Computed values

r2SCAN gives LiNiSb2 (P-3m1) a volume of the conventional unit cell of 80.24 Å³ and a number of formula units Z of 1.

PBEsol gives Ca2Se3Y (C2/m) a volume of the conventional unit cell of 291.1 Å³, a number of formula units Z of 2 and a volume per atom of 24.26 Å³.